First-principles data

crystal; space group; method; remark; result
Zr₃Sc₆SO₂; C2/m, No. 12; r2SCAN; -; "cell volume V 457.2 Å³; number of formula units Z 2; volume per atom 19.05 Å³"
SnBe₂SiP₄; I-4, No. 82; PET-OMAD-S (machine-learned potential); -; "cell volume V (16 atoms) 287.4 Å³; volume per atom 17.96 Å³"
AuPdCa₃; P2₁/c, No. 14; r2SCAN; -; "cell volume V 546.8 Å³; number of formula units Z 4; volume per atom 27.34 Å³"
Bi₃Zn₂Mg₂K; R-3m, No. 166; PBEsol; -; cell volume V (hexagonal axes, Z = 3) 711.8 Å³
CdCsBr₃; P6₃/mmc, No. 194; PBE; -; "cell volume V 365.7 Å³; number of formula units Z 2"
ZnHfO3; R-3c; HSE06; -; "cell volume V (hexagonal axes) 352.0 Å³; number of formula units Z 6; volume per atom 11.73 Å³"
SiSTe; P21/c; PET-OMAD-S+D3(BJ) (machine-learned potential); -; cell volume V (12 atoms) 309.3 Å³
Ni₄LiNa₃F₁₂; Pm, No. 6; PBE+U; -; "cell volume V 228.6 Å³; number of formula units Z 1"
AlGa₂In₂Sb₅; C222, No. 21; PET-OMat-S+D3(BJ) (machine-learned potential); -; "cell volume V 1250 Å³; number of formula units Z 4; volume per atom 31.25 Å³"
Au2Bi; P63/mmc; PET-OMAD-S (machine-learned potential); -; "cell volume V 125.6 Å³; number of formula units Z 2; volume per atom 20.94 Å³"
Pd₃Au₄Mn₂; C2/m, No. 12; HSE06; not the ground state; cell volume V (Z = 2) 293.8 Å³
Ag2TaNbO6; P4/mmm; HSE06; -; "cell volume V 123.6 Å³; number of formula units Z 1"
Mn3Pd7; C2/m; PBEsol; not the ground state; "cell volume V 286.9 Å³; number of formula units Z 2; volume per atom 14.34 Å³"
ZnCd₄S₅; P3m1, No. 156; r²SCAN+rVV10; -; "cell volume V 477.6 Å³; number of formula units Z 2; volume per atom 23.88 Å³"
Zn₃Ir₅; Cmmm, No. 65; MACE-MPA-0 (machine-learned potential); -; "cell volume V 228.7 Å³; number of formula units Z 2"
InHgBa₂; Fm-3m, No. 225; HSE06; -; "cell volume V 612.5 Å³; number of formula units Z 4"
NaLiCa₂Mn₂V₄P₆O₂₄; C2/m, No. 12; r²SCAN+U; -; cell volume V (80 atoms) 944.0 Å³
MgBaSi₃; I-4m2, No. 119; OFR2; -; cell volume V (10 atoms) 219.5 Å³
C₂₄H₂₂N₂O₂₂V₂; P-1, No. 2; r²SCAN+rVV10; -; cell volume V (72 atoms) 686.2 Å³
Bi₃SbSeTe₅; Pm, No. 6; rev-vdW-DF2; -; "cell volume V 333.5 Å³; number of formula units Z 1"
Co₉Ta₂Si; P-3m1, No. 164; r2SCAN; -; "cell volume V (12 atoms) 137.9 Å³; volume per atom 11.49 Å³"
SrO₂; Pna2₁, No. 33; PET-MAD-S 1.6 (machine-learned potential); -; "cell volume V (12 atoms) 177.2 Å³; volume per atom 14.77 Å³"
W₂GeSiO₈; Imm2, No. 44; revTPSS; -; cell volume V (24 atoms) 241.2 Å³
Mo3NbS8; P-6m2; r²SCAN+D3(BJ); -; "cell volume V 218.4 Å³; number of formula units Z 1"